Calculated properties

triclinic Mo2CuO7 (P-1) by a learned potential, harmonic, on a structure that the potential relaxed and DFT didn't -> MLIP-predicted lowest ω_opt(Γ) (< 0 if imaginary) 63 1/cm, highest zone-centre mode wavenumber from an ML force field neglecting LO/TO splitting 1005 1/cm, MLIP-predicted frequency of the softest cell-doubling mode (negative for an unstable mode) 25 1/cm, largest imaginary phonon frequency from a machine-learning potential (given as negative, 0 if none) 0 1/cm, upper limit of the phonon spectrum predicted by an ML potential 1013 1/cm, average phonon frequency from a machine-learning interatomic potential 393 1/cm
HT-PtTiGe (Pnma), element: Pt by a learned potential, harmonic, on a structure that the potential relaxed and DFT didn't -> MLIP-predicted lowest ω_opt(Γ) (< 0 if imaginary) 64 1/cm, highest zone-centre mode wavenumber from an ML force field neglecting LO/TO splitting 308 1/cm, MLIP-predicted frequency of the softest cell-doubling mode (negative for an unstable mode) 50 1/cm, largest imaginary phonon frequency from a machine-learning potential (given as negative, 0 if none) 0 1/cm, upper limit of the phonon spectrum predicted by an ML potential 308 1/cm, average phonon frequency from a machine-learning interatomic potential 182 1/cm
monoclinic TiNiLi2O4 (P2/m) by a learned potential, harmonic, on a structure that the potential relaxed and DFT didn't -> MLIP-predicted lowest ω_opt(Γ) (< 0 if imaginary) 57 1/cm, highest zone-centre mode wavenumber from an ML force field neglecting LO/TO splitting 645 1/cm, MLIP-predicted frequency of the softest cell-doubling mode (negative for an unstable mode) 49 1/cm, largest imaginary phonon frequency from a machine-learning potential (given as negative, 0 if none) 0 1/cm, upper limit of the phonon spectrum predicted by an ML potential 742 1/cm, average phonon frequency from a machine-learning interatomic potential 372 1/cm
orthorhombic SnZrGe (Cmcm) by PET-MAD, harmonic, on a structure that the potential relaxed and DFT didn't -> MLIP-predicted lowest ω_opt(Γ) (< 0 if imaginary) 81 1/cm, highest zone-centre mode wavenumber from an ML force field neglecting LO/TO splitting 207 1/cm, MLIP-predicted frequency of the softest cell-doubling mode (negative for an unstable mode) 48 1/cm, largest imaginary phonon frequency from a machine-learning potential (given as negative, 0 if none) 0 1/cm, upper limit of the phonon spectrum predicted by an ML potential 225 1/cm, average phonon frequency from a machine-learning interatomic potential 140 1/cm
ScAsSe (P4/nmm) by a learned potential, harmonic, on a structure that the potential relaxed and DFT didn't -> MLIP-predicted lowest ω_opt(Γ) (< 0 if imaginary) -144 1/cm, highest zone-centre mode wavenumber from an ML force field neglecting LO/TO splitting 243 1/cm, MLIP-predicted frequency of the softest cell-doubling mode (negative for an unstable mode) -144 1/cm, largest imaginary phonon frequency from a machine-learning potential (given as negative, 0 if none) -144 1/cm, upper limit of the phonon spectrum predicted by an ML potential 269 1/cm